Formula	Symmetry	System	Theory	Remark	Result
Mg6In2O	P4/mmm, tetragonal	-	DFT (r2SCAN)	doubtful: the average over energy may be far from the value at the Fermi level itself, and can even change the other way	average DOS within approximately ±0.2 eV of the Fermi level 0.295 states/eV per atom
Cm2O2(CN2)	P-3m1	-	DFT (r2SCAN)	-	EFG Vzz (N) 1.37 ×10²¹ V/m²; N quadrupolar asymmetry parameter ηQ 0.00; absolute value of the nuclear quadrupole coupling constant of nitrogen 0.676 MHz; highest nuclear quadrupole resonance frequency of nitrogen 0.508 MHz
y-yttrium pyrosilicate	-	-	DFT (r2SCAN)	-	elastic constant C46 -16.4 GPa
Pd7Ag2	-	(10-11)-oriented film, slab thickness ca. 11 Å, Miller indices {311} referred to the underlying cubic lattice	DFT (PBEsol)	-	theoretical bandgap energy 0.0 eV
LaZnSb	P3m1	-	r²SCAN+rVV10	-	ε2 at 0.5 eV excluding the intraband (Drude) term 14; ε2 at 0.75 eV excluding the intraband (Drude) term 14; ε2 at 1 eV excluding the intraband (Drude) term 18; ε2 at 1.25 eV excluding the intraband (Drude) term 33; ε2 at 1.5 eV excluding the intraband (Drude) term 25; ε2 at 2 eV excluding the intraband (Drude) term 17
alpha-aluminum oxide	R-3c, rhombohedral	La-for-Al substitution paired with a F-for-O substitution (La_Al–F_O)	PBE0	-	pairing energy for F_O^{+} + La_Al^{+} → (F_O-La_Al)^{2+} (isolated defects minus complex) 0.15 eV; pairing energy for F_O^{+} + La_Al^{0} → (F_O-La_Al)^{+} (isolated defects minus complex) 0.43 eV; pairing energy for F_O^{-} + La_Al^{0} → (F_O-La_Al)^{-} (isolated defects minus complex) 1.56 eV
CuAlCOCl4	P-1	holes	r²SCAN+SOC	The holes are so heavy that they may hop rather than move in bands, which the calculation assumes	900 K Seebeck coefficient when doped to 1e+18 carriers per cubic centimeter 833 μV/K; 900 K Seebeck coefficient when doped to 1e+19 carriers per cubic centimeter 635 μV/K; 900 K Seebeck coefficient when doped to 1e+20 carriers per cubic centimeter 436 μV/K; 900 K Seebeck coefficient when doped to 1e+21 carriers per cubic centimeter 236 μV/K
Ba2PrRuO6	C2/m, monoclinic	-	r²SCAN and HSE06	-	high-frequency dielectric constant 5.03; ionic dielectric constant 22.5; index of refraction 2.24; birefringence Δn 0.010; electronic zero-frequency reflectivity R(0) 0.147; electronic polarisability 21.3 Å³ per formula unit
TlCoOsO6	P312, trigonal	-	hybrid DFT (HSE06)	-	size of the largest magnetic moment inside any osmium atomic sphere 0.85 μ_B
MgCu5Zn2	Immm, orthorhombic	-	DFT (r2SCAN)	-	ε2 at 0.5 eV excluding the intraband (Drude) term 74; ε2 at 0.75 eV excluding the intraband (Drude) term 34; ε2 at 1 eV excluding the intraband (Drude) term 18; ε2 at 1.25 eV excluding the intraband (Drude) term 15; ε2 at 1.5 eV excluding the intraband (Drude) term 13; ε2 at 2 eV excluding the intraband (Drude) term 11
LiBe2PH2	P21/m, monoclinic	-	r²SCAN shifted to the HSE06 gap	-	E_onset (direct absorption, α = 1/μm) 4.44 eV; theoretical absorption threshold measured from the band-gap energy 0.63 eV; E_onset (direct absorption, α = 10/μm) 4.58 eV; direct-transition absorption coefficient α(589 nm) 0.00 per μm; ideal solar cell efficiency for a 0.5 μm thick absorber with direct absorption only 0.0 %
Zr3O	P6322, hexagonal	-	DFT (r2SCAN)	-	superconducting gap Δ 0.93 meV; relative spread of the superconducting gap 23 %; λL 110 nm; coherence length in the superconducting state 28 nm; Sommerfeld constant γ including the electron-phonon factor (1 + λ) 15 mJ/(K² mol of formula units); density of states at the Fermi level for both spins 0.88 per eV per atom
Ca2YIn	P4mm, tetragonal	-	DFT (r2SCAN)	-	volume 34 Å³/atom
B1 rubidium hydride	-	Ca-for-Rb substitution (Ca_Rb)	hybrid DFT (HSE06)	-	E(+/0) - E_VBM 3.77 eV; E_CBM - E(+/0) 0.13 eV
CrP2S7	C2, monoclinic	-	r²SCAN+rVV10	-	work function of the layer 6.37 eV; M_tot (monolayer) 2 μB per formula unit; layer thickness d (between outermost atomic centres) 3.51 Å; monolayer strain on release from the crystal 0.0 %; centre-to-centre layer separation in the crystal 6.16 Å; closest interlayer contact distance 3.48 Å
barylite-2O BaBe2Si2O7	-	T/K = 600	DFT (r2SCAN)	-	lattice thermal conductivity along the a axis 2.7 W m⁻¹ K⁻¹; κL,b 2.7 W m⁻¹ K⁻¹; κL,c 3.1 W m⁻¹ K⁻¹
WNi4	I4/m, tetragonal	-	DFT (r2SCAN)	-	elastic constant C16 -42.9 GPa
GeTeSe	P21/m, monoclinic	-	r²SCAN+rVV10	-	Ge-projected mean phonon frequency 132 1/cm; Te-projected mean phonon frequency 91 1/cm; Se-projected mean phonon frequency 131 1/cm
Lu3Si5/Si (110) interface, with Al segregated at the interface	-	-	DFT (r2SCAN)	-	interfacial energy γ 0.84 J/m^2
Ti3N2	C2/m, monoclinic	spin-restricted	DFT (r2SCAN)	-	volume 11 Å³/atom
ScHfNi2Sb2	I-42d, tetragonal	-	DFT (r2SCAN)	-	absolute value of the nuclear quadrupole coupling constant of hafnium 34.2 MHz; highest nuclear quadrupole resonance frequency of hafnium 7.33 MHz; EFG Vzz (Ni) 1.30 ×10²¹ V/m²; Ni quadrupolar asymmetry parameter ηQ 0.97; absolute value of the nuclear quadrupole coupling constant of nickel 5.09 MHz; highest nuclear quadrupole resonance frequency of nickel 2.91 MHz
Ba5PuN4F2	Amm2	-	DFT (r2SCAN)	-	energy above the hull (EAH) 17 meV/atom; crystal binding energy relative to isolated atoms 4.55 eV per atom; calculated density 6.18 g/cm³; SOC-corrected formation energy -1.674 eV per atom
C:H glass (49 at.% H, ρ = 2.168 g/cm³)	-	-	r²SCAN+rVV10	a learned potential made the glass; the glass is under strong stress; this method failed its lab check; its conductivities tend to be low	thermal conductivity at 300 K from Allen-Feldman theory 1.26 W m⁻¹ K⁻¹; 300 K thermal diffusivity 0.628 mm²/s
Cs2PaCl2F4	C2/m	-	r²SCAN+rVV10	-	site-resolved magnetic moment (Pa) 0.77 μ_B
MnAs2O6 (0001) surface	P63/mcm, hexagonal	slab: large	the study of adsorption in HSE06+D4 (starting from r²SCAN's structures)	-	adsorption energy of hydrogen from HSE06 with the D4 dispersion correction 1.26 eV
LiCu2BiS4	I-42m	-1.5% biaxial strain in the (001) plane	DFT (LDA)	-	theoretical bandgap energy 0.0 eV
ZrTe2I2	C2/m, monoclinic	-	r²SCAN+rVV10	-	volume 35 Å³/atom
Ta5Rh	Cmmm, orthorhombic	-	DFT (r2SCAN)	-	G 73.3 GPa; E-modulus 198 GPa; Poisson's coefficient ν 0.35; calculated density 16.2 g/cm³; bulk modulus (K) 221 GPa; Ranganathan–Ostoja-Starzewski anisotropy index 0.24
P-3m1 NiTe2(0001) on Fd-3m C(111)	-	-	r²SCAN+rVV10 with HSE06 band edges	this method failed a lab check: a barrier's change between two metals on one substrate	n-type Schottky barrier 4.00 eV; p-type Schottky barrier 1.30 eV
Sc2Co4Ga3	Cmce	-	DFT (r2SCAN)	-	n(Ga 4p) per atom summed over filled states 2.6; EF-referenced center of mass of the occupied Ga 4p partial DOS -3.33 eV
Ag2HgCl2Br2	C2, monoclinic	-	DFT (r2SCAN)	-	hole effective mass (harmonic mean over directions) 1.566 m_e
Sr2GaSn	P21/m	-	DFT (r2SCAN)	-	L* 73; a* coordinate in CIELAB color space 2; CIELAB b* 0.00; CIELAB chroma C* 2